Calculated properties

DFT-r2SCAN run on MnPd5Au2 (#55) finished: largest sphere-integrated spin magnetic moment = 4.26 Bohr magnetons, average spin splitting in the highest 1 eV of occupied states = 0.018 eV, mean spin splitting ⟨ΔEs⟩ of the empty bands (lowest 1 eV) = 0.030 eV, E(best non-AM order) − E(best AM order) = 10 meV per magnetic atom
DFT-r2SCAN run on Y2Mg2Fe (#139) finished: real relative permittivity (n² − k²) at 633 nm = -5.3, ε″(633 nm) = 17
DFT-r2SCAN run on Sm2Pd2Pb (P4/mbm) finished: superconducting energy gap in the absence of 4f moments = 0.029 meV, λL (no 4f moments) = 58 nm, ξ (no 4f moments) = 2800 nm, electronic specific heat coefficient γ including electron-phonon enhancement = 8.2 mJ/(K² mol of formula units), Fermi-level density of states g(EF) summed over spin = 0.49 per eV per atom, ħω_p = 4.0 eV
HSE06 + spin-orbit coupling run on tiemannite (HgSe), mobile electrons finished: Seebeck coefficient (1e+18 cm⁻³ doping, 300 K) = -77 uV/K, Seebeck coefficient (1e+19 cm⁻³ doping, 300 K) = -43 uV/K
r2SCAN+U run on BaGdFe2O5 (#51) finished: incompressibility = 139 GPa
DFT-r2SCAN run on ScRh3B2 (P6/mmm) finished: Sc 3d electron count per atom (filled states) = 1.7, EF-referenced center of mass of the occupied Sc 3d partial DOS = -2.21 eV, Rh 4d electron count per atom (filled states) = 8.2, EF-referenced center of mass of the occupied Rh 4d partial DOS = -3.75 eV, B 2p electron count per atom (filled states) = 2.4, EF-referenced center of mass of the occupied B 2p partial DOS = -4.94 eV
r2SCAN shifted to the HSE06 gap + spin-orbit coupling run on Fr2GaF5 (#123) finished: E_onset (direct absorption, α = 1/μm) = 7.10 eV, calculated optical absorption onset relative to Eg = 0.05 eV, E_onset (direct absorption, α = 10/μm) = 8.89 eV, direct absorption coefficient at 589 nm = 0.00 per μm, maximum theoretical PV efficiency for a 0.5-micrometer-thick absorber (direct absorption only) = 0.0 %
DFT-PBEsol run on Ba2GeO2Te2 (010) surface (#11), d_slab = 9.6 Å finished: surface energy σ = 0.37 J m⁻²
r2SCAN+U run on KU3O9 (Cmmm) finished: conduction-band effective mass = 28.00 m_e
DFT-HSE06 run on bixbyite In2O3 (Ia-3), Ti on In's site (remark: shallow levels aren't counted) finished: equilibrium charge state over the whole gap = 1 e
DFT-HSE06 run on Ru2Si3 (#60) finished: calculated VBM–CBM gap = 1.14 eV; vs measured: band gap 0.7 eV (orthorhombic, bulk sample, from intrinsic conduction, high-temperature resistivity)
DFT-r2SCAN run on Tc2P3 (C2/m) finished: calculated VBM–CBM gap = 0.00 eV
r2SCAN+rVV10 run on CdSn4Te5 (01-13) surface (#156) finished: surface energy σ = 0.37 J m⁻²
r2SCAN+rVV10 shifted to the HSE06 gap run on Bi4Te3Se3 (#8) finished: n(589 nm) for E ⊥ bc = 5.73, refractive index nb at 589 nm = 6.72, refractive index for 589 nm light polarised parallel to the c-axis = 6.73
DFT-r2SCAN run on Ti6CuGa5 (#65) finished: shear modulus G = 65.6 GPa, Young's modulus E = 168 GPa, Poisson ratio (ν) = 0.28, ρ = 6.34 g/cc, bulk modulus (K) = 125 GPa, Ranganathan–Ostoja-Starzewski anisotropy index = 1.2
r2SCAN+U run on MnSiO3 garnet finished: incompressibility = 167 GPa; vs measured: MnSiO3 (clinopyroxene P21/c): bulk modulus 102 GPa
DFT-r2SCAN run on ScPd7Au4 (#2) finished: total DOS at the Fermi energy calculated with SOC = 0.34 per eV per atom
DFT-r2SCAN run on Na2RuO3 (#12) finished: shear modulus G = 63 GPa, Young's modulus E = 159 GPa
DFT-r2SCAN run on Ta3Co2PtAu (#65) finished: formation energy = -0.26 eV per atom
r2SCAN+U run on KUWO6 (Imma) finished: density-of-states mass of conduction electrons = 2.2 m_e, effective density of states in the conduction band at 300 K = 8.4e+19 per cm³, energy separation to the next conduction band of the same spin = 0.00 eV, density of states effective mass of holes = 37 m_e, NV (300 K) = 5.8e+21 per cm³, splitting between the top valence band and the next same-spin band = 0.00 eV
DFT-r2SCAN run on InGaAs2–Si0.9Al0.1O1.95 interface (remark: a learned potential made the glass; this method failed its lab check) finished: density of the insulating layer = 2.259 g/cc, optical permittivity of the dielectric = 2.162
DFT-r2SCAN run on Mg3Pd2AuIn3 (P-62m) finished: avg. Bader charge (Mg) = 1.58 e, avg. Bader charge (Pd) = -1.21 e, avg. Bader charge (Au) = -2.14 e, avg. Bader charge (In) = -0.06 e
DFT-HSE06 run on La5Si3N9 (#64) finished: calculated lowest direct bandgap = 2.92 eV, bandgap calculated with spin–orbit coupling (SOC) = 2.92 eV
HSE06 + spin-orbit coupling run on double perovskite Ca2LuNbO6, mobile electrons finished: Seebeck coefficient (1e+18 cm⁻³ doping, 900 K) = -767 uV/K, Seebeck coefficient (1e+19 cm⁻³ doping, 900 K) = -569 uV/K, Seebeck coefficient (1e+20 cm⁻³ doping, 900 K) = -374 uV/K, Seebeck coefficient (1e+21 cm⁻³ doping, 900 K) = -192 uV/K
DFT-r2SCAN run on Er2O2(CN2) (P-3m1) finished: density-of-states mass of conduction electrons = 0.71 m_e, effective density of states in the conduction band at 300 K = 1.5e+19 per cm³, spacing of the two lowest CBs = 1.22 eV, effective mass of a hole (m*h) = 2.9 m_e, density of states effective mass of holes = 8.0 m_e, NV (300 K) = 5.7e+20 per cm³
r2SCAN, against HSE06's band edges run on Zn2WO4 (C2/c), Ir on W's site finished: defect PL peak position = 0.10 eV, classical carrier capture barrier ΔEb = 0.00 eV
DFT-r2SCAN run on Ca4CuGa3 (Pmm2) finished: atomic volume = 25.6 A^3/atom
mBEEF run on Ga2TeSe2 (#1), biaxially strained by +2.4% in the (001) plane, cell otherwise fixed finished: calculated direct band gap = 1.567 eV
DFT-HSE06 run on Hf2WPd (#123), uniaxially strained by +3% along [110] finished: lowest optical phonon frequency at Γ (imaginary shown as negative) = 80.35 1/cm
r2SCAN+rVV10 run on TlIBr5 (#2) finished: minimum thallium–bromine bond distance d_min = 2.51 angstrom, minimum iodine–bromine bond distance d_min = 2.69 angstrom
r2SCAN+U+rVV10 run on BiMo2O7 (P21/m) (remark: the magnetic order is undecided) finished: magnetic moment per atom = 0.04 μB/atom
DFT-HSE06 run on Cs3Au3Bi2 (R-3m) finished: calculated VBM–CBM gap = 1.53 eV